Calculated properties

monoclinic Ti4Mo2Al3 (C2/m)
functional: r2SCAN
electrons per atom (filled shells, Ti 3d): 2.9
band centre from the Fermi level (filled shells, Ti 3d): -1.47 eV
electrons per atom (filled shells, Mo 4d): 5.6
band centre from the Fermi level (filled shells, Mo 4d): -1.91 eV
electrons per atom (filled shells, Al 3p): 2.3
band centre from the Fermi level (filled shells, Al 3p): -2.84 eV